First-principles data

- zircon-type ScPO4(100) covered by Pt(001): r2SCAN+rVV10 (remark: this method failed a lab check: a work of adhesion's change between two substrates) reversible work per unit area to separate the interface into two free surfaces 0.820 J/m², adhesion energy W_ad (capped at twice the metal's surface energy) 0.821 J/m², wetting angle θ 132 °